formula  space group  functional  remark  result
wurtzite indium(III) nitride  -  PBE+D4  -  cell volume V 63.69 Å³; number of atoms in the cell 4
LaSbAs2O8  I-4  HSE06  -  cell volume V 304.4 Å³; number of atoms in the cell 24; volume per atom 12.68 Å³
LiH4PCO3  P21/c  rVV10  -  cell volume V (40 atoms) 394.0 Å³; volume per atom 9.851 Å³
La2ScAlO6  Fm-3m  r2SCAN  -  cell volume V (40 atoms) 478.7 Å³; volume per atom 11.97 Å³
V6AlFeN2  Amm2  SG4  -  cell volume V (Z = 2) 225.2 Å³; volume per atom 11.26 Å³
InAl4Sb5  I-4m2  r2SCAN  -  cell volume V 610.6 Å³; number of formula units Z 2
Ti3AlN  Pm-3m  r2SCAN-L  -  cell volume V 69.58 Å³; number of formula units Z 1
Gd3CoGe2  Pnma  r2SCAN  -  cell volume V 550.1 Å³; number of formula units Z 4
PbHg2ZnTe4  Pmm2  optB88-vdW  -  cell volume V (8 atoms) 303.8 Å³; volume per atom 37.98 Å³
CuCd2As2O8  P-1  MACE-MPA-0 (machine-learned potential)  -  cell volume V (13 atoms) 189.3 Å³; volume per atom 14.56 Å³
zinc-blende Si0.5Ge0.5  F-43m  rev-vdW-DF2  -  cell volume V 176.0 Å³; number of atoms in the cell 8
Ir2AgRh3Ni2Al8  Amm2  PBEsol  -  cell volume V (Z = 2) 423.0 Å³
NiSiP2  Ima2  r2SCAN  -  cell volume V (Z = 8) 535.8 Å³
LiBeBN2  Pc  r2SCAN  -  cell volume V 90.80 Å³; number of atoms in the cell 10; volume per atom 9.080 Å³
Hg3ZnTe4  Pc  BEEF-vdW  -  cell volume V 578.1 Å³; number of formula units Z 2; volume per atom 36.13 Å³
MgV3O4  C2/m  r2SCAN+U  -  cell volume V (16 atoms) 158.1 Å³; volume per atom 9.880 Å³
CuNiSn  P42/mmc  r2SCAN  -  cell volume V (Z = 2) 96.74 Å³
mercuric selenide  P42/mnm  PET-MAD-S 1.6 (machine-learned potential)  -  cell volume V (8 atoms) 251.7 Å³
Ca2LaRuO6  R-3  RPBE  not the ground state  cell volume V (hexagonal axes) 442.1 Å³; number of formula units Z 3; volume per atom 14.74 Å³
Ti5Al  Cmmm  r2SCAN  -  cell volume V (12 atoms) 202.2 Å³; volume per atom 16.85 Å³
SnPS3  R-3  r2SCAN+rVV10  -  cell volume V (hexagonal axes, 30 atoms) 719.0 Å³
LaTiAs2  Cmcm  r2SCAN+rVV10  -  cell volume V 372.8 Å³; number of formula units Z 4
BaBiCoO4  P21/c  r2SCAN+U  -  cell volume V (28 atoms) 444.4 Å³
C9H14BrN  P21  r2SCAN+rVV10  -  cell volume V (Z = 2) 476.5 Å³